Simulation summary

At the r2SCAN+rVV10 level, LiTi3Se6 (space group #164) shows a hydrostatic bulk modulus of 36.9 GPa.
At the r2SCAN meta-GGA level, La2MgRuO6 (space group R-3) shows a site moments (Ru) of 1.15 μB and a site moments (O) of 0.07 μB.
At the r2SCAN and r2SCAN+rVV10 level, orthorhombic antiperovskite Sr3SiO shows a static dielectric constant of 26.9.
According to HSE06 hybrid DFT, CsAc(SO4)2 (space group #11) has a calculated band gap of 7.55 eV.
According to r2SCAN meta-GGA, Mg2LuAs2 (space group #164) has a bulk modulus of 73 GPa.
At the HSE06+SOC level, In0.8125Ga0.1875P/InAs0.3125P0.6875 on InP(001) shows an electron barrier from the first layer into the second of -0.208 eV, a hole barrier from the first layer into the second of -0.140 eV, a calculated first layer's gap of 1.368 eV and a calculated second layer's gap of 1.020 eV.
At the DD-RSH-CAM level, W on the Nb site (WNb) in cation-ordered rock-salt lithium orthoniobate shows a zero phonon line (hole capture at charge 0) of 5.08 eV, a relaxation energy (hole capture at charge 0) of 1.32 eV, a mean phonon energy (hole capture at charge 0) of 87 meV, a lower bound on the Huang Rhys factor (hole capture at charge 0) of 15.3, a classical barrier to nonradiative capture (hole capture at charge 0) of 2.66 eV and an emission peak if radiative (hole capture at charge 0) of 3.76 eV.
At the r2SCAN meta-GGA level, Ca2Ge3O8 (space group C2/m) shows a volume of 11.6 Å³ per atom.
At the r2SCAN meta-GGA level, srilankite ZrTi2O6 shows a net magnetic moment of 0.00 μB per atom.
At the r2SCAN+rVV10 level, AuSO4 (space group P-1) shows an elastic constant (C44) of 10.6 GPa, an elastic constant (C55) of 23.7 GPa, an elastic constant (C66) of 17.1 GPa, an elastic constant (C14) of 0.1 GPa, an elastic constant (C15) of -4.4 GPa and an elastic constant (C16) of -3.0 GPa.
According to mBEEF, Nb2AgRuIr2Cu2 (space group #47) (SL with (m, n) = (2, 2)) (remark: doubtful: it includes the strain energy of another functional's geometry) has a formation energy of -0.06 eV per atom.
At the r2SCAN meta-GGA level, NaCeS2 (space group R-3m) shows an electrons per atom (filled shells, Ce 5d) of 1.7, an electrons per atom (filled shells, Ce 4f) of 1.2, a band centre from the valence band top (filled shells, Ce 4f) of -0.34 eV, an electrons per atom (filled shells, S 3p) of 4.8 and a band centre from the valence band top (filled shells, S 3p) of -3.13 eV.
According to r2SCAN meta-GGA, MnRu3Si4 (space group #229) has a density of 8.16 g/cm³, an energy above competing phases of 91 meV/atom, a cohesive energy of 5.60 eV/atom and a states at Fermi level of 0.38 per eV per atom.
At the r2SCAN meta-GGA level, Ni2H (space group #164) shows a mean Bader charge (Ni) of 0.13 e and a mean Bader charge (H) of -0.26 e.
According to r2SCAN shifted to the HSE06 gap+SOC, Sr6Bi3As (space group P21/c) has a calculated onset above band gap of 0.00 eV, an onset of direct absorption at 10 per μm of 1.59 eV, a direct absorption at 589 nm of 27 per μm and an efficiency of an ideal solar cell 0.5 μm thick by direct absorption of 15.3 %.
According to r2SCAN+SOC, holes in mullite-type Bi2Ga4O9 has a Seebeck coefficient at 300 K (doping 1e+18 per cm³) of 783 μV/K, a Seebeck coefficient at 300 K (doping 1e+19 per cm³) of 585 μV/K, a Seebeck coefficient at 300 K (doping 1e+20 per cm³) of 387 μV/K and a Seebeck coefficient at 300 K (doping 1e+21 per cm³) of 194 μV/K.